ZnNi4Sc2Ge3 in P-4m2 / DFT-r2SCAN / conventional cell volume 146.5 Å³ / number of formula units Z 1
Na2CaSe2 in P-3m1 / DFT-r2SCAN / volume of the conventional unit cell (5 atoms) 128.2 Å³